Simulation summary

DFT (r2SCAN) gives tetragonal VNiIrGa (I4̄m2) a Drude plasma energy ħΩ_p of 2.86 eV, a √⟨v_F²⟩ of 3.72 ×10⁵ m/s, a ρλ of 24.1 ×10⁻¹⁶ Ω m², a smallest intraband plasma frequency of 2.18 eV, a largest principal plasma frequency of 3.14 eV and a resistivity scaling figure of merit ρλ for the best axis of 20.7 ×10⁻¹⁶ Ω m². r2SCAN+U gives Sr3YMn2O8 (Amm2) a Drude plasma energy ħΩ_p of 2.36 eV, a √⟨v_F²⟩ of 7.27 ×10⁵ m/s, a ρλ of 67.8 ×10⁻¹⁶ Ω m², a smallest intraband plasma frequency of 0.34 eV, a largest principal plasma frequency of 3.00 eV and a resistivity scaling figure of merit ρλ for the best axis of 42.8 ×10⁻¹⁶ Ω m². DFT (r2SCAN) predicts that monoclinic Hf₈Sb₂As (C2/m) has a Drude plasma energy ħΩ_p of 2.94 eV, a √⟨v_F²⟩ of 3.42 ×10⁵ m/s, a ρλ of 20.5 ×10⁻¹⁶ Ω m², a smallest intraband plasma frequency of 2.04 eV, a largest principal plasma frequency of 4.06 eV and a resistivity scaling figure of merit ρλ for the best axis of 11.6 ×10⁻¹⁶ Ω m². r2SCAN+rVV10 predicts that La3ZrSb5 (P63/mcm) has a Drude plasma energy ħΩ_p of 3.04 eV, a √⟨v_F²⟩ of 4.98 ×10⁵ m/s, a ρλ of 34.5 ×10⁻¹⁶ Ω m², a smallest intraband plasma frequency of 1.77 eV, a largest principal plasma frequency of 4.64 eV and a resistivity scaling figure of merit ρλ for the best axis of 18.5 ×10⁻¹⁶ Ω m². DFT (r2SCAN) gives orthorhombic Mg₅TiPd₆ (Cmmm) a Drude plasma energy ħΩ_p of 4.62 eV, a √⟨v_F²⟩ of 5.34 ×10⁵ m/s, a ρλ of 13.5 ×10⁻¹⁶ Ω m², a smallest intraband plasma frequency of 3.29 eV, a largest principal plasma frequency of 5.35 eV and a resistivity scaling figure of merit ρλ for the best axis of 10.8 ×10⁻¹⁶ Ω m². DFT (r2SCAN) predicts that tetragonal CaIrSiN (P4/nmm) has a Drude plasma energy ħΩ_p of 2.45 eV, a √⟨v_F²⟩ of 5.13 ×10⁵ m/s, a ρλ of 49.1 ×10⁻¹⁶ Ω m², a smallest intraband plasma frequency of 1.17 eV, a largest principal plasma frequency of 2.89 eV and a resistivity scaling figure of merit ρλ for the best axis of 36.9 ×10⁻¹⁶ Ω m². DFT (r2SCAN) predicts that Y2Ni3PdAs4 (P-4m2) has a Drude plasma energy ħΩ_p of 3.90 eV, a √⟨v_F²⟩ of 5.41 ×10⁵ m/s, a ρλ of 18.5 ×10⁻¹⁶ Ω m², a smallest intraband plasma frequency of 3.04 eV, a largest principal plasma frequency of 4.26 eV and a resistivity scaling figure of merit ρλ for the best axis of 15.0 ×10⁻¹⁶ Ω m². DFT (r2SCAN) gives orthorhombic Sc₃MoC₃ (Cmcm) a Drude plasma energy ħΩ_p of 2.45 eV, a √⟨v_F²⟩ of 2.48 ×10⁵ m/s, a ρλ of 22.5 ×10⁻¹⁶ Ω m², a smallest intraband plasma frequency of 1.93 eV, a largest principal plasma frequency of 3.23 eV and a resistivity scaling figure of merit ρλ for the best axis of 14.3 ×10⁻¹⁶ Ω m². DFT (r2SCAN) gives rhombohedral Ca₃Cu₂In₇ (R3̄m) a Drude plasma energy ħΩ_p of 5.14 eV, a √⟨v_F²⟩ of 7.99 ×10⁵ m/s, a ρλ of 15.8 ×10⁻¹⁶ Ω m², a smallest intraband plasma frequency of 4.00 eV, a largest principal plasma frequency of 5.62 eV and a resistivity scaling figure of merit ρλ for the best axis of 13.7 ×10⁻¹⁶ Ω m². DFT (r2SCAN) gives TmRhAl (Pnma) a Drude plasma energy ħΩ_p of 3.74 eV, a √⟨v_F²⟩ of 4.36 ×10⁵ m/s, a ρλ of 16.4 ×10⁻¹⁶ Ω m², a smallest intraband plasma frequency of 2.17 eV, a largest principal plasma frequency of 4.85 eV and a resistivity scaling figure of merit ρλ for the best axis of 9.92 ×10⁻¹⁶ Ω m². DFT (r2SCAN) predicts that monoclinic Mg₈PdGa₂ (C2/m) has a Drude plasma energy ħΩ_p of 4.97 eV, a √⟨v_F²⟩ of 7.91 ×10⁵ m/s, a ρλ of 16.8 ×10⁻¹⁶ Ω m², a smallest intraband plasma frequency of 4.44 eV, a largest principal plasma frequency of 5.33 eV and a resistivity scaling figure of merit ρλ for the best axis of 14.9 ×10⁻¹⁶ Ω m². DFT (r2SCAN) gives cubic MoMn₃N (Pm3̄m) a Drude plasma energy ħΩ_p of 2.88 eV, a √⟨v_F²⟩ of 2.82 ×10⁵ m/s and a ρλ of 17.8 ×10⁻¹⁶ Ω m². DFT (r2SCAN) predicts that orthorhombic Mg₂NiCuGe₂ (Ibam) has a Drude plasma energy ħΩ_p of 5.31 eV, a √⟨v_F²⟩ of 6.51 ×10⁵ m/s, a ρλ of 11.8 ×10⁻¹⁶ Ω m², a smallest intraband plasma frequency of 4.70 eV, a largest principal plasma frequency of 5.62 eV and a resistivity scaling figure of merit ρλ for the best axis of 10.2 ×10⁻¹⁶ Ω m². DFT (r2SCAN) predicts that tetragonal LaAgZnGa₂ (I4̄m2) has a Drude plasma energy ħΩ_p of 5.49 eV, a √⟨v_F²⟩ of 8.21 ×10⁵ m/s, a ρλ of 14.0 ×10⁻¹⁶ Ω m², a smallest intraband plasma frequency of 5.13 eV, a largest principal plasma frequency of 6.16 eV and a resistivity scaling figure of merit ρλ for the best axis of 11.4 ×10⁻¹⁶ Ω m². DFT (r2SCAN) predicts that ZrTi3As2P2 (P3m1) has a Drude plasma energy ħΩ_p of 2.60 eV, a √⟨v_F²⟩ of 3.49 ×10⁵ m/s, a ρλ of 27.3 ×10⁻¹⁶ Ω m², a smallest intraband plasma frequency of 1.95 eV, a largest principal plasma frequency of 2.86 eV and a resistivity scaling figure of merit ρλ for the best axis of 23.3 ×10⁻¹⁶ Ω m². DFT (r2SCAN) predicts that trigonal DyAl₂Si₂ (P3̄m1) has a Drude plasma energy ħΩ_p of 4.83 eV, a √⟨v_F²⟩ of 7.79 ×10⁵ m/s, a ρλ of 17.5 ×10⁻¹⁶ Ω m², a smallest intraband plasma frequency of 1.71 eV, a largest principal plasma frequency of 5.80 eV and a resistivity scaling figure of merit ρλ for the best axis of 12.4 ×10⁻¹⁶ Ω m². DFT (r2SCAN) gives WFeCo2 (P4/mmm) a Drude plasma energy ħΩ_p of 4.37 eV, a √⟨v_F²⟩ of 5.26 ×10⁵ m/s, a ρλ of 14.5 ×10⁻¹⁶ Ω m², a smallest intraband plasma frequency of 4.03 eV, a largest principal plasma frequency of 4.53 eV and a resistivity scaling figure of merit ρλ for the best axis of 13.3 ×10⁻¹⁶ Ω m². DFT (r2SCAN) gives orthorhombic ScZr₂Rh₅ (Pbam) a Drude plasma energy ħΩ_p of 3.25 eV, a √⟨v_F²⟩ of 3.19 ×10⁵ m/s, a ρλ of 16.6 ×10⁻¹⁶ Ω m², a smallest intraband plasma frequency of 2.33 eV, a largest principal plasma frequency of 3.75 eV and a resistivity scaling figure of merit ρλ for the best axis of 13.6 ×10⁻¹⁶ Ω m². DFT (r2SCAN) gives hexagonal YRh₃B₂ (P6/mmm) a Drude plasma energy ħΩ_p of 4.75 eV, a √⟨v_F²⟩ of 5.58 ×10⁵ m/s, a ρλ of 13.0 ×10⁻¹⁶ Ω m², a smallest intraband plasma frequency of 2.92 eV, a largest principal plasma frequency of 7.11 eV and a resistivity scaling figure of merit ρλ for the best axis of 6.21 ×10⁻¹⁶ Ω m². DFT (r2SCAN) gives cubic La₄NiIn₁₂ (Im3̄m) a Drude plasma energy ħΩ_p of 3.02 eV, a √⟨v_F²⟩ of 5.67 ×10⁵ m/s and a ρλ of 32.8 ×10⁻¹⁶ Ω m². DFT (r2SCAN) gives orthorhombic Hf₃TiC₄ (Cmmm) a Drude plasma energy ħΩ_p of 3.46 eV, a √⟨v_F²⟩ of 6.85 ×10⁵ m/s, a ρλ of 29.2 ×10⁻¹⁶ Ω m², a smallest intraband plasma frequency of 3.33 eV, a largest principal plasma frequency of 3.65 eV and a resistivity scaling figure of merit ρλ for the best axis of 25.2 ×10⁻¹⁶ Ω m². DFT (r2SCAN) gives orthorhombic Ag₂In₈Ga₃ (Cmmm) a Drude plasma energy ħΩ_p of 5.89 eV, a √⟨v_F²⟩ of 9.16 ×10⁵ m/s, a ρλ of 13.8 ×10⁻¹⁶ Ω m², a smallest intraband plasma frequency of 5.57 eV, a largest principal plasma frequency of 6.27 eV and a resistivity scaling figure of merit ρλ for the best axis of 12.4 ×10⁻¹⁶ Ω m². r2SCAN+U gives cubic LaCu₃Rh₄O₁₂ (Im3̄) a Drude plasma energy ħΩ_p of 1.56 eV, a √⟨v_F²⟩ of 2.74 ×10⁵ m/s, a ρλ of 57.9 ×10⁻¹⁶ Ω m² and a transport spin polarisation of -100 %. DFT (r2SCAN) predicts that TiNb5Mn6 (Immm) has a Drude plasma energy ħΩ_p of 4.81 eV, a √⟨v_F²⟩ of 6.46 ×10⁵ m/s, a ρλ of 14.6 ×10⁻¹⁶ Ω m², a smallest intraband plasma frequency of 4.56 eV, a largest principal plasma frequency of 4.96 eV and a resistivity scaling figure of merit ρλ for the best axis of 13.9 ×10⁻¹⁶ Ω m².